DFT results

[rev-vdW-DF2] HfZrSe4 (C2/m): cell volume = 305.4 Å³, number of formula units Z = 2, volume per atom = 25.45 Å³
[PBEsol] Al2O3 (P-3m1, No. 164): cell volume = 49.23 Å³, number of formula units Z = 1
[PBEsol] Li3SbS4 (I-43m, No. 217): cell volume (Z = 2) = 306.0 Å³
[SevenNet-0 (machine-learned potential)] ScGa3O6 (P1, No. 1): cell volume (Z = 1) = 110.1 Å³
[r²SCAN+rVV10] Rb2MnCl5Br (I4mm, No. 107): cell volume (18 atoms) = 477.4 Å³
[r2SCAN] Pb4Hg2S5Se (P3m1): cell volume = 389.4 Å³, number of formula units Z = 1, volume per atom = 32.45 Å³
[PET-OMAD-S (machine-learned potential)] Ga2InBP4 (Pm, No. 6): cell volume (Z = 1) = 151.2 Å³, volume per atom = 18.90 Å³
[r2SCAN] 3R β-CuCNS: cell volume (hexagonal axes, Z = 3) = 203.3 Å³
[PBEsol] HfNbCN (P4/mmm, No. 123): cell volume = 45.02 Å³, number of atoms in the cell = 4, volume per atom = 11.25 Å³
[PBEsol] GaB2NP2 (P3m1, No. 156): cell volume = 70.09 Å³, number of atoms in the cell = 6
[LDA] Be3ZnS3Se (R3m, No. 160): cell volume (hexagonal axes) = 377.6 Å³, number of formula units Z = 3
[MACE-MPA-0+D3(BJ) (machine-learned potential)] 1T-SnSSe: cell volume = 71.98 Å³, number of atoms in the cell = 3, volume per atom = 23.99 Å³